r²SCAN run on Al5Co2 (#194) finished: minimum swap energy ΔE_swap over pairs of unlike atoms = 1.89 eV
PET-OMAD-S (machine-learned potential) run on AuBa2 (#166) finished: lowest Γ-point phonon frequency excluding acoustic modes (imaginary reported as negative) = 54.96 cm⁻¹
GGA-PBEsol run on potassium selenide (#62) finished: low-frequency dielectric constant = 9.2
PBE0 run on BeMg5NiSe8 (#71) finished: theoretical min. direct gap = 1.604 eV
r2SCAN+rVV10 run on Ag3AuTe2 (I4132) finished: elastic shear modulus = 13 GPa, tensile modulus = 36 GPa
r²SCAN run on LiO5PbV (#15) finished: energy above the convex hull = 62 meV per atom, cohesive energy = 4.83 eV atom⁻¹, density = 5.09 g/cm^3, formation enthalpy with spin-orbit coupling = -1.886 eV atom⁻¹
r2SCAN+rVV10 run on BaFeC (P4/nmm) finished: mean ε2 over 800–2500 nm (interband only, no Drude term) = 20
HSE run on diamond cubic silicon, substitutional carbon impurity neighboring interstitial sodium (remark: the host may rearrange around C_Si–Na_i(0)) finished: metastable donor level (0/+) above E_v = 1.05 eV, metastable donor ionization energy (0/+) = 0.10 eV
r2SCAN with HSE06 band edges run on BaGeTeO6 (P312), N on O's site finished: spectral width of the emission at T = 300 K (h⁺ capture, initial q = -1) = 0.68 eV
r²SCAN run on TiTaCo2Ir2Zn2 (P-4m2) finished: bulk modulus K = 213 GPa
HSE06 with spin–orbit coupling run on GaAs0.1875P0.8125/GaAs interface, strained to GaAs (001) finished: conduction band offset E_c(GaAs) − E_c(GaAs0.1875P0.8125) = -0.114 eV, valence band offset E_v(GaAs0.1875P0.8125) − E_v(GaAs) = -0.215 eV, theoretical E_g(GaAs0.1875P0.8125) = 1.633 eV, theoretical E_g(GaAs) = 1.304 eV
r2SCAN+U run on Co3Mn3O16Sn2 (#8) finished: average Bader charge of Co = 1.68 e, average Bader charge of Mn = 2.01 e, average Bader charge of Sn = 2.59 e, average Bader charge of O = -1.02 e